Computed values

1. tetragonal spinel LiNbO4Zn: DFT (r2SCAN) gap slope with pressure 8.4 meV/GPa, theoretical gap slope with log volume -1.05 eV, theoretical least direct gap slope with log volume -1.54 eV, hydrostatic bulk modulus 125 GPa
2. sodium selenide Na2Se3 (space group Pnma, orthorhombic), substitutional Sb impurity at the Se site (Sb_{Se}), 4c site (0.38, 0.25, 0.2): r2SCAN with HSE06 band edges emission width at 300 K (hole capture at charge -1) 0.30 eV
3. AuO6PdTe (space group C2/c, monoclinic): DFT (r2SCAN) bulk modulus 119 GPa
4. TiRhPtCu (space group Pmmm): DFT (r2SCAN) states at the Fermi level per eV per atom of its element (Ti 3d) 0.36, states at the Fermi level per eV per atom of its element (Rh 4d) 0.094, states at the Fermi level per eV per atom of its element (Pt 5d) 0.063, states at the Fermi level per eV per atom of its element (Cu 3d) 0.048
5. ErH2 in contact with 6H-SiC(000-1): r2SCAN with HSE06 band edges (remark: this method failed its lab check; 4f levels left out) electron barrier 1.57 eV, hole barrier 1.34 eV
6. BiTiSiO5 (space group P212121): r2SCAN+U+rVV10 density 6.17 g/cm³, energy above competing phases 133 meV/atom
7. intermetallic ZrGa2 (space group Cmmm, orthorhombic): DFT (r2SCAN) vibrational free energy (50 K) 29 meV/atom, vibrational free energy (100 K) 25 meV/atom, vibrational free energy (200 K) 6 meV/atom, vibrational free energy (298 K) -24 meV/atom, vibrational free energy (600 K) -160 meV/atom, vibrational free energy (1000 K) -399 meV/atom
8. intermetallic HoNiCu4 (space group Cmmm, orthorhombic): DFT (r2SCAN) density 9.43 g/cm³, energy above competing phases 5 meV/atom, states at Fermi level 0.48 per eV per atom
9. Cu2SiTe3 (space group Cc, monoclinic), (021) surface plane, half a layer of Te termination above Cu, Te and Cu, from the bulk band edges: hybrid DFT (HSE06) surface ionization energy 5.2 eV
10. intermetallic Rh3PtSn2 (space group Pmc2_1, orthorhombic): DFT (r2SCAN) nearest neighbours (Rh–Sn) 2.62 Å, nearest neighbours (Pt–Sn) 2.71 Å
11. α-SnSe (space group Pnma), +1.6% uniaxial strain along [100]: r2SCAN+rVV10 lowest optical phonon at the zone centre (negative if imaginary) 30.14 cm⁻¹
12. CsTl2MnCl5 (space group I4/mcm): r2SCAN+U+rVV10 (remark: without LO-TO splitting) top optical phonon 302 cm⁻¹
13. barium hafnium fluoride Ba2HfF8 (space group Cm, monoclinic): DFT (r2SCAN) elastic constant (C46) -4.0 GPa
14. intermetallic LaSc2Ga2 (space group I4/mmm, tetragonal), substitutional Ta impurity at the Sc site (Ta_{Sc}), 1 out of 10: hybrid DFT (HSE06) density of states within about 0.4 eV of the Fermi level 0.651 states/eV per atom
15. intermetallic Mg4Au2In (space group R-3m, rhombohedral), neutral Mg self-interstitial (Mg_{i}), 28-atom simulation cell, with respect to the elemental phases: DFT (PBEsol) defect formation energy 0.0 eV
16. CuAu-ordered AlAs2Ga (space group P-4m2, tetragonal), (100) plane strained biaxially by -0.75%: DFT (r2SCAN) lowest optical phonon at the zone centre (negative if imaginary) 88.41 cm⁻¹, mean lattice thermal conductivity at 300 K 45.49 W/(m K), lattice thermal conductivity across the c axis at 300 K 47.51 W/(m K), lattice thermal conductivity along the c axis at 300 K 41.47 W/(m K), mean lattice thermal conductivity at 300 K with a single isotope of each element 46.35 W/(m K) [experiment: unstrained Al0.5Ga0.5As (alloy, F-43m): thermal conductivity 11 W/(m K) (alloy)]
17. YCuMgSe3 (space group P21/m): DFT (r2SCAN) vibrational free energy (50 K) 27 meV/atom, vibrational free energy (100 K) 22 meV/atom, vibrational free energy (200 K) 1 meV/atom, vibrational free energy (298 K) -32 meV/atom, vibrational free energy (600 K) -175 meV/atom, vibrational free energy (1000 K) -425 meV/atom
18. Fd-3m ZnGa2O4(100) with a Fm-3m Co2FeAl(100) overlayer: r2SCAN+rVV10 shortest distance across 1.75 Å, interface dipole -1.93 eV
19. holmium niobium silicide Ho2Nb3Si4 (space group P2_1/c, monoclinic), (30-2) surface plane: DFT (r2SCAN) surface energy 2.1 J/m²
20. Hf3Pd2CuZn3 (space group P-62m): DFT (r2SCAN) plasma frequency 3.44 eV, rms Fermi velocity 3.17 ×10⁵ m/s, resistivity times mean free path 16.0 ×10⁻¹⁶ Ω m², lowest plasma frequency 2.33 eV, highest plasma frequency 4.97 eV, resistivity times mean free path along best axis 8.48 ×10⁻¹⁶ Ω m²
21. nickel zirconium germanide Ni2ZrGe2 (space group I4/mmm, tetragonal): MACE-MPA-0 (machine-learned potential) bulk modulus 153 GPa
22. Cu2MgSiTe4 (space group I-42m, tetragonal): r2SCAN+rVV10 rms displacement at 298 K (Cu, c) 0.139 Å, rms displacement at 298 K (Cu, perpendicular to c) 0.133 Å, rms displacement at 298 K (Mg, c) 0.142 Å, rms displacement at 298 K (Mg, perpendicular to c) 0.127 Å, rms displacement at 298 K (Si, c) 0.098 Å, rms displacement at 298 K (Si, perpendicular to c) 0.104 Å
23. orthorhombic BaO3Si: r2SCAN0 theoretical band gap 7.5 eV
24. bismuth indium aluminum sulfide BiInAl2S6 (space group C2/c, monoclinic): DFT (r2SCAN) energy above hull 35 meV/atom, cohesive energy 3.85 eV/atom, density 4.10 g/cm³, formation energy with spin-orbit coupling -0.854 eV/atom